With r2SCAN+rVV10, we obtain for NaYIn2Br6 (R3, #146) a volume of 33 Å³/atom. With PBEsol, we obtain for ZrPd2Ga (Fm-3m, #225) a volume of 16 Å³/atom. With r2SCAN+rVV10, we obtain for Rb3NpS4 (P2/c, #13) a volume of 31 Å³/atom. Calculations on LiNbO3-type zinc metatitanate (-3% biaxial strain in the (0001) plane) with rigid-ion Morse (force field) yield a volume of 10 Å³/atom.